First-principles data

Task: estimate the r²SCAN result for silver indium tungstate (P2/c).
Answer: nearest neighbours (W–O) 1.73 Å, nearest neighbours (In–O) 2.09 Å and nearest neighbours (Ag–O) 2.38 Å

Task: estimate the r²SCAN result for Er2Co3Ge5 (C2/c).
Answer: nearest neighbours (Co–Ge) 2.28 Å and nearest neighbours (Er–Ge) 2.86 Å

Q: What does r²SCAN give for La2Rh3AgSn4 (P-4m2)?
A: The nearest neighbours (Rh–Sn) is 2.57 Å, the nearest neighbours (Ag–Sn) is 2.70 Å and the nearest neighbours (La–Sn) is 3.48 Å.

Task: estimate the r²SCAN result for Na2Cd2PoO6 (C2/m).
Answer: nearest neighbours (Po–O) 2.06 Å, nearest neighbours (Cd–O) 2.29 Å and nearest neighbours (Na–O) 2.44 Å

Task: estimate the r²SCAN+rVV10 result for Ag3NbBr2Cl6 (C2/m).
Answer: nearest neighbours (Nb–Cl) 2.36 Å, nearest neighbours (Ag–Br) 2.60 Å and nearest neighbours (Ag–Cl) 2.77 Å

Q: What does r²SCAN give for V2Ru (P-3m1)?
A: The nearest neighbours (V–Ru) is 2.55 Å and the nearest neighbours (V–V) is 2.57 Å.

Task: estimate the r²SCAN result for Pa5CN4 (Immm).
Answer: nearest neighbours (Pa–N) 2.46 Å and nearest neighbours (Pa–C) 2.48 Å

Task: estimate the r²SCAN+rVV10 result for CuAu-ordered In0.5Al0.5As (P-4m2).
Answer: nearest neighbours (Al–As) 2.47 Å and nearest neighbours (In–As) 2.61 Å

Q: What does r²SCAN give for Zr3Fe8Cu (R3m)?
A: The nearest neighbours (Fe–Fe) is 2.45 Å, the nearest neighbours (Zr–Fe) is 2.80 Å and the nearest neighbours (Fe–Cu) is 2.84 Å.

Task: estimate the r²SCAN result for Sc6Mg2ON (Fm-3m).
Answer: nearest neighbours (Sc–N) 2.23 Å, nearest neighbours (Sc–O) 2.27 Å and nearest neighbours (Sc–Mg) 3.18 Å

Task: estimate the r²SCAN result for YbCN3H3 (P63/m).
Answer: nearest neighbours (N–H) 1.02 Å, nearest neighbours (C–N) 1.36 Å and nearest neighbours (Yb–N) 2.49 Å

Q: What does r²SCAN give for TmCoGe (Pnma)?
A: The nearest neighbours (Co–Ge) is 2.43 Å and the nearest neighbours (Tm–Co) is 2.81 Å.

Q: What does r²SCAN give for Au3In4 (C2/m)?
A: The nearest neighbours (Au–In) is 2.76 Å and the nearest neighbours (Au–Au) is 2.77 Å.

Q: What does r²SCAN give for La2Zn2Si (C2/m)?
A: The nearest neighbours (Zn–Zn) is 2.43 Å, the nearest neighbours (Zn–Si) is 2.45 Å, the nearest neighbours (La–Si) is 3.17 Å and the nearest neighbours (La–Zn) is 3.17 Å.

Q: What does r²SCAN give for Sc2Ni4GaSi3 (P-4m2)?
A: The nearest neighbours (Ni–Si) is 2.20 Å, the nearest neighbours (Ni–Ga) is 2.33 Å and the nearest neighbours (Sc–Ni) is 2.90 Å.

Task: estimate the r²SCAN+U result for TbNi(SO4)(OH)3 (P212121).
Answer: nearest neighbours (H–O) 0.96 Å, nearest neighbours (S–O) 1.47 Å, nearest neighbours (Ni–O) 2.01 Å and nearest neighbours (Tb–O) 2.34 Å

Q: What does r²SCAN give for Ag2AuSbS4 (Pmn21)?
A: The nearest neighbours (Au–S) is 2.31 Å, the nearest neighbours (Sb–S) is 2.33 Å and the nearest neighbours (Ag–S) is 2.53 Å.

Q: What does r²SCAN give for Y3ZrAl8 (R3m)?
A: The nearest neighbours (Al–Al) is 2.71 Å, the nearest neighbours (Y–Al) is 3.16 Å and the nearest neighbours (Zr–Al) is 3.17 Å.

Task: estimate the r²SCAN+rVV10 result for Rb2PbSb2 (C2/m).
Answer: nearest neighbours (Sb–Sb) 2.88 Å, nearest neighbours (Pb–Sb) 3.03 Å, nearest neighbours (Rb–Sb) 3.60 Å and nearest neighbours (Rb–Pb) 3.73 Å

Task: estimate the r²SCAN+U+rVV10 result for Rb2CrBr6 (Fm-3m).
Answer: nearest neighbours (Cr–Br) 2.50 Å and nearest neighbours (Rb–Br) 3.64 Å

Q: What does r²SCAN+rVV10 give for Rb2SrCdBr6 (P21/c)?
A: The nearest neighbours (Cd–Br) is 2.76 Å, the nearest neighbours (Sr–Br) is 2.99 Å and the nearest neighbours (Rb–Br) is 3.40 Å.

Q: What does r²SCAN+rVV10 give for ordered Rb0.5K0.5NpCl4 (P-1)?
A: The nearest neighbours (Np–Cl) is 2.70 Å, the nearest neighbours (K–Cl) is 3.02 Å and the nearest neighbours (Rb–Cl) is 3.24 Å.

Task: estimate the r²SCAN result for Pd6Zn5Al (Immm).
Answer: nearest neighbours (Pd–Al) 2.61 Å and nearest neighbours (Pd–Zn) 2.63 Å

Q: What does r²SCAN+rVV10 give for Cd3MnSe4 (P-43m)?
A: The nearest neighbours (Mn–Se) is 2.53 Å and the nearest neighbours (Cd–Se) is 2.64 Å.

Task: estimate the r²SCAN result for BaBiNbO6 (P-31c).
Answer: nearest neighbours (Nb–O) 2.00 Å, nearest neighbours (Bi–O) 2.10 Å and nearest neighbours (Ba–O) 2.74 Å

Task: estimate the r²SCAN result for BaPu(BO3)2 (R-3).
Answer: nearest neighbours (B–O) 1.38 Å, nearest neighbours (Pu–O) 2.23 Å and nearest neighbours (Ba–O) 2.76 Å

Q: What does r²SCAN+U+rVV10 give for RbTl2WCl8 (P2/m)?
A: The nearest neighbours (W–Cl) is 2.29 Å, the nearest neighbours (Tl–Cl) is 2.88 Å and the nearest neighbours (Rb–Cl) is 3.34 Å.

Q: What does r²SCAN give for Cu8Si (I4/mmm)?
A: The nearest neighbours (Cu–Cu) is 2.49 Å and the nearest neighbours (Cu–Si) is 2.50 Å.

Q: What does r²SCAN give for V12AuAl3 (Pmmm)?
A: The nearest neighbours (V–V) is 2.31 Å, the nearest neighbours (V–Al) is 2.67 Å and the nearest neighbours (V–Au) is 2.69 Å.

Q: What does r²SCAN+U give for MgNpO4 (Cmmm)?
A: The nearest neighbours (Np–O) is 1.92 Å and the nearest neighbours (Mg–O) is 2.03 Å.

Q: What does r²SCAN give for WO3 (Pbcm)?
A: The nearest neighbours (W–O) is 1.76 Å.

Q: What does r²SCAN+rVV10 give for Pa2O2Cl5 (Cmmm)?
A: The nearest neighbours (Pa–O) is 2.07 Å and the nearest neighbours (Pa–Cl) is 2.76 Å.